DFT results

Al2Pd8Se (space group C2/m) by DFT (r2SCAN) => absorptive part of the interband relative permittivity at 3 eV 12, absorptive part of the interband relative permittivity at 5 eV 5.6
Sn4AgPt3La2 (space group P-4m2) by DFT (r2SCAN) => absorptive part of the interband relative permittivity at 0.5 eV 44, absorptive part of the interband relative permittivity at 0.75 eV 27, absorptive part of the interband relative permittivity at 1 eV 21, absorptive part of the interband relative permittivity at 1.25 eV 19, absorptive part of the interband relative permittivity at 1.5 eV 16, absorptive part of the interband relative permittivity at 2 eV 17
AlMoHf2 (space group P4/mmm) by DFT (r2SCAN) => absorptive part of the interband relative permittivity at 0.5 eV 38, absorptive part of the interband relative permittivity at 0.75 eV 27, absorptive part of the interband relative permittivity at 1 eV 20, absorptive part of the interband relative permittivity at 1.25 eV 19, absorptive part of the interband relative permittivity at 1.5 eV 19, absorptive part of the interband relative permittivity at 2 eV 19
AlZn3Nb2 (space group R-3m) by DFT (r2SCAN) => absorptive part of the interband relative permittivity at 0.5 eV 36, absorptive part of the interband relative permittivity at 0.75 eV 32, absorptive part of the interband relative permittivity at 1 eV 44, absorptive part of the interband relative permittivity at 1.25 eV 30, absorptive part of the interband relative permittivity at 1.5 eV 23, absorptive part of the interband relative permittivity at 2 eV 19
GaPt6Si (space group I-42m) by DFT (r2SCAN) => absorptive part of the interband relative permittivity at 0.5 eV 34, absorptive part of the interband relative permittivity at 0.75 eV 32, absorptive part of the interband relative permittivity at 1 eV 33, absorptive part of the interband relative permittivity at 1.25 eV 34, absorptive part of the interband relative permittivity at 1.5 eV 35, absorptive part of the interband relative permittivity at 2 eV 28
GaAg5Pd2 (space group Pbam) by DFT (r2SCAN) => absorptive part of the interband relative permittivity at 0.5 eV 121, absorptive part of the interband relative permittivity at 0.75 eV 78, absorptive part of the interband relative permittivity at 1 eV 45, absorptive part of the interband relative permittivity at 1.25 eV 27, absorptive part of the interband relative permittivity at 1.5 eV 16, absorptive part of the interband relative permittivity at 2 eV 8.1
Ir6W5V (space group Immm) by DFT (r2SCAN) => absorptive part of the interband relative permittivity at 3 eV 26, absorptive part of the interband relative permittivity at 5 eV 15
Pt2Ru3V3 (space group Pmmm) by DFT (r2SCAN) => absorptive part of the interband relative permittivity at 3 eV 30, absorptive part of the interband relative permittivity at 5 eV 7.9
Ni2CuO4 (space group Fd-3m) by r2SCAN+U => absorptive part of the interband relative permittivity at 3 eV 4.6, absorptive part of the interband relative permittivity at 5 eV 2.4
AlRhY2 (space group P2_1/m) by DFT (r2SCAN) => absorptive part of the interband relative permittivity at 0.5 eV 67, absorptive part of the interband relative permittivity at 0.75 eV 58, absorptive part of the interband relative permittivity at 1 eV 46, absorptive part of the interband relative permittivity at 1.25 eV 33, absorptive part of the interband relative permittivity at 1.5 eV 27, absorptive part of the interband relative permittivity at 2 eV 13
Mo10Ta (space group C2/m) by DFT (r2SCAN) => absorptive part of the interband relative permittivity at 3 eV 24, absorptive part of the interband relative permittivity at 5 eV 20
NiTiS2 (space group Pnma) by DFT (r2SCAN) => absorptive part of the interband relative permittivity at 3 eV 14, absorptive part of the interband relative permittivity at 5 eV 5.4
Er4PdGa12 (space group Im-3m) by DFT (r2SCAN) => absorptive part of the interband relative permittivity at 3 eV 17, absorptive part of the interband relative permittivity at 5 eV 8.0
Pd2Au3Sn2 (space group C2/m) by DFT (r2SCAN) => absorptive part of the interband relative permittivity at 0.5 eV 95, absorptive part of the interband relative permittivity at 0.75 eV 78, absorptive part of the interband relative permittivity at 1 eV 49, absorptive part of the interband relative permittivity at 1.25 eV 37, absorptive part of the interband relative permittivity at 1.5 eV 27, absorptive part of the interband relative permittivity at 2 eV 15
FeMn2V3 (space group P4/mmm) by DFT (r2SCAN) => absorptive part of the interband relative permittivity at 0.5 eV 36, absorptive part of the interband relative permittivity at 0.75 eV 34, absorptive part of the interband relative permittivity at 1 eV 36, absorptive part of the interband relative permittivity at 1.25 eV 22, absorptive part of the interband relative permittivity at 1.5 eV 18, absorptive part of the interband relative permittivity at 2 eV 20
Y5Si3H (space group P6_3/mcm) by DFT (r2SCAN) => absorptive part of the interband relative permittivity at 0.5 eV 28, absorptive part of the interband relative permittivity at 0.75 eV 23, absorptive part of the interband relative permittivity at 1 eV 18, absorptive part of the interband relative permittivity at 1.25 eV 15, absorptive part of the interband relative permittivity at 1.5 eV 17, absorptive part of the interband relative permittivity at 2 eV 14
BaSrRh2Si2 (space group P4mm) by r2SCAN+rVV10 => absorptive part of the interband relative permittivity at 3 eV 8.2, absorptive part of the interband relative permittivity at 5 eV 4.4
SnTa6Sb (space group Pm-3) by DFT (r2SCAN) => absorptive part of the interband relative permittivity at 3 eV 19, absorptive part of the interband relative permittivity at 5 eV 13
Sr5Pt2In (space group I4/mcm) by DFT (r2SCAN) => absorptive part of the interband relative permittivity at 3 eV 5.6, absorptive part of the interband relative permittivity at 5 eV 3.8
GaNb4Sb2 (space group I4/mcm) by DFT (r2SCAN) => absorptive part of the interband relative permittivity at 0.5 eV 43, absorptive part of the interband relative permittivity at 0.75 eV 35, absorptive part of the interband relative permittivity at 1 eV 26, absorptive part of the interband relative permittivity at 1.25 eV 28, absorptive part of the interband relative permittivity at 1.5 eV 29, absorptive part of the interband relative permittivity at 2 eV 24
Ba2MgPd4Ge3 (space group P-4m2) by DFT (r2SCAN) => absorptive part of the interband relative permittivity at 3 eV 7.4, absorptive part of the interband relative permittivity at 5 eV 5.7
Ir3Ru5 (space group Pmm2) by DFT (r2SCAN) => absorptive part of the interband relative permittivity at 0.5 eV 112, absorptive part of the interband relative permittivity at 0.75 eV 63, absorptive part of the interband relative permittivity at 1 eV 44, absorptive part of the interband relative permittivity at 1.25 eV 41, absorptive part of the interband relative permittivity at 1.5 eV 42, absorptive part of the interband relative permittivity at 2 eV 46
AlCoTi (space group P6_3/mmc) by DFT (r2SCAN) => absorptive part of the interband relative permittivity at 3 eV 20, absorptive part of the interband relative permittivity at 5 eV 9.7
SrIrGa5 (space group P4/mmm) by DFT (r2SCAN) => absorptive part of the interband relative permittivity at 3 eV 12, absorptive part of the interband relative permittivity at 5 eV 6.6
Ga4Ir2Sc (space group R-3m) by DFT (r2SCAN) => absorptive part of the interband relative permittivity at 0.5 eV 25, absorptive part of the interband relative permittivity at 0.75 eV 22, absorptive part of the interband relative permittivity at 1 eV 16, absorptive part of the interband relative permittivity at 1.25 eV 17, absorptive part of the interband relative permittivity at 1.5 eV 15, absorptive part of the interband relative permittivity at 2 eV 12
Ga9Zr2Y (space group P4/mmm) by DFT (r2SCAN) => absorptive part of the interband relative permittivity at 3 eV 17, absorptive part of the interband relative permittivity at 5 eV 9.8
Ti2ZrN4 (space group Cmcm) by DFT (r2SCAN) => absorptive part of the interband relative permittivity at 3 eV 15, absorptive part of the interband relative permittivity at 5 eV 9.1
MoTi2 (space group I4/mmm) by DFT (r2SCAN) => absorptive part of the interband relative permittivity at 3 eV 19, absorptive part of the interband relative permittivity at 5 eV 11
CrMoW2 (space group P4/mmm) by DFT (r2SCAN) => absorptive part of the interband relative permittivity at 3 eV 24, absorptive part of the interband relative permittivity at 5 eV 21
CuRuTi2 (space group P4/mmm) by DFT (r2SCAN) => absorptive part of the interband relative permittivity at 0.5 eV 38, absorptive part of the interband relative permittivity at 0.75 eV 33, absorptive part of the interband relative permittivity at 1 eV 27, absorptive part of the interband relative permittivity at 1.25 eV 27, absorptive part of the interband relative permittivity at 1.5 eV 24, absorptive part of the interband relative permittivity at 2 eV 20
In4LaCa2Sr (space group R-3m) by DFT (r2SCAN) => absorptive part of the interband relative permittivity at 3 eV 7.5, absorptive part of the interband relative permittivity at 5 eV 4.5
Au3Mg (space group Cmcm) by DFT (r2SCAN) => absorptive part of the interband relative permittivity at 0.5 eV 124, absorptive part of the interband relative permittivity at 0.75 eV 71, absorptive part of the interband relative permittivity at 1 eV 54, absorptive part of the interband relative permittivity at 1.25 eV 36, absorptive part of the interband relative permittivity at 1.5 eV 19, absorptive part of the interband relative permittivity at 2 eV 7.6